DFT results

We ran r2SCAN meta-GGA on TaPt6Ag [P4/mmm] and found that its unscreened plasma energy of free electrons is 4.74 eV, its least unscreened plasma energy over polarisations is 4.04 eV, its sunlight absorbed by an opaque piece is 37 %, its daylight through a 10 nm film is 10 %, its width of hyperbolic range is 0.00 eV and its mean interband ε2 from 800 to 2500 nm is 38. When strontium hafnium fluoride (SrHf2F10) [C2/c, monoclinic] is calculated with HSE06 hybrid DFT, the calculated band gap is 9.04 eV.